According to r²SCAN, AlYb2Si2 in P4/mbm, no. 127 has a unit cell volume of 199.5 Å³ and a number of formula units Z of 2.

According to PET-MAD-S 1.6 (machine-learned potential), FrAg2CuS2 in C2/m (remark: doubtful: it relaxed to a cell whose proportions differ from the given one's by over 8%) has a unit cell volume (12 atoms) of 373.1 Å³ and a volume per atom of 31.09 Å³.

At the PET-OMat-S (machine-learned potential) level, Mg4Zn4S7Se in P3m1 shows a unit cell volume (16 atoms) of 353.2 Å³.

According to r²SCAN, KBa in P-3m1 has a unit cell volume (Z = 2) of 287.0 Å³ and a volume per atom of 71.74 Å³.

According to HSE, WZr4C4 in I4/m, no. 87 has a unit cell volume (18 atoms) of 242.9 Å³ and a volume per atom of 13.49 Å³.

According to r²SCAN, CoGa4N5 in P3m1 has a unit cell volume (Z = 1) of 112.3 Å³.

At the LC-ωPBE level, AgBi4LaS8 in R3m, no. 160 shows a unit cell volume (hexagonal axes, 42 atoms) of 1196 Å³ and a volume per atom of 28.48 Å³.

According to GGA-PBEsol, zinc germanium arsenide (ZnGeAs2) in P-4m2, no. 115 has a unit cell volume (4 atoms) of 89.77 Å³.

According to HSE, RbHg in P-1 has a unit cell volume of 366.1 Å³ and a number of formula units Z of 4.

According to MACE-MPA-0 (machine-learned potential), MnCoPd2Ni8 in I4mm has a unit cell volume of 286.5 Å³ and a number of atoms in the cell of 24.

At the r²SCAN+U level, CoCuF3 in R-3c, no. 167 shows a unit cell volume (hexagonal axes) of 345.3 Å³ and a number of atoms in the cell of 30.

At the GGA-PBEsol level, SrGeSeO6 in P312, no. 149 shows a unit cell volume of 113.2 Å³, a number of atoms in the cell of 9 and a volume per atom of 12.58 Å³.

At the r²SCAN+D3(BJ) level, AlGa3P2As2 in Fmm2, no. 42 shows a unit cell volume (32 atoms) of 679.3 Å³ and a volume per atom of 21.23 Å³.

According to WC, ReO3-type tungsten(VI) oxide has a unit cell volume (Z = 1) of 54.93 Å³ and a volume per atom of 13.73 Å³.

At the r²SCANh level, magnesium bismuthate (Bi2MgO6) in P42/mnm, no. 136 shows a unit cell volume (Z = 2) of 225.5 Å³.

At the r²SCAN+D4 level, LuBiTe3 in R3m shows a unit cell volume (hexagonal axes) of 510.1 Å³, a number of formula units Z of 3 and a volume per atom of 34.01 Å³.